Simulation summary

NiPtTe10 in C2/m, monoclinic
functional: DFT-r2SCAN
shortest distance from Ni to its first shell of neighbours: 2.602 Å
longest distance from Ni to its first shell of neighbours: 2.647 Å